DFT results

Within r2SCAN+rVV10, C$_{12}$H$_{14}$Cl$_{2}$N$_{2}$Sn in P2$_{1}$/c is found to have a bulk modulus of 18 GPa.
Y$_{3}$FeO$_{6}$ in Cmc2$_{1}$ was studied in r2SCAN+U, where its nearest neighbours (Fe–O) equals 1.88 Å and its nearest neighbours (Y–O) equals 2.20 Å.
Within DFT-PBEsol, Tl4SiC4 in P63mc is found to have a bulk modulus of 85 GPa.
LiGaSSe in I2$_{1}$2$_{1}$2$_{1}$ was studied in DFT-HSE06, where its calculated band gap equals 3.7 eV.